DFT (PBEsol) gives CrZrN2 [P4/mmm, #123] (remark: another spin order may be lower) a total spin moment per formula unit of 2.84 μB.
revPBE predicts that Co3Pt3Ni2 [R3m, #160] (remark: another spin order may be lower) has a total spin moment per formula unit of 7.68 μB.
hybrid DFT (HSE06) predicts that Fe3Co2PtNi2 [Fmmm, #69] (remark: doubtful: the cell isn't fully relaxed; another spin order may be lower) has a total spin moment per formula unit of 15.49 μB.
AM05+SOC gives MnRhPtAl [F-43m, #216] (remark: another spin order may be lower) a total spin moment per formula unit of 4.51 μB.
DFT (LDA) gives Hf3Co4Zn [R-3m, #166] a total spin moment per formula unit of 1.36 μB.
DFT (r2SCAN) gives TiVI6 [P-31m, #162] a total spin moment per formula unit of 0.00 μB.
DFT (PBE) gives copper(II) metavanadate [P-1, #2] a total spin moment per formula unit of 1.00 μB.
r2SCAN+rVV10 gives Li4CdZnIn4Se4S6 [Pmc21, #26] a total spin moment per formula unit of 0.00 μB.
DFT (r2SCAN) predicts that Zr3S4 [Cmmm, #65] has a total spin moment per formula unit of 0.00 μB.
r2SCAN+rVV10 predicts that CsPt3Bi3 [P-3m1, #164] has a total spin moment per formula unit of 0.00 μB.
DFT (r2SCAN) predicts that La2NiIr4P3 [P-4m2] has a total spin moment per formula unit of 0.52 μB.
LDA+U gives Pb2FeTaO6 [P4/mmm] (remark: not the ground state) a total spin moment per formula unit of 5.00 μB.
DFT (r2SCAN) predicts that LiMgAl3P4 [Pmn21, #31] has a total spin moment per formula unit of 0.00 μB.
r2SCAN+rVV10 gives WBi3 [Cmce, #64] a total spin moment per formula unit of 0.00 μB.
r2SCAN+rVV10 predicts that cadmium germanium diphosphide chalcopyrite has a total spin moment per formula unit of 0.00 μB.
DFT (r2SCAN) gives KZn4SbO7 [P63mc, #186] a total spin moment per formula unit of 0.00 μB.